| crystal | symmetry | method | ρ [g/cc] |
|---|---|---|---|
| monoclinic NH4ScAs2O7 | P2_1/c | DFT-r2SCAN | 3.03 |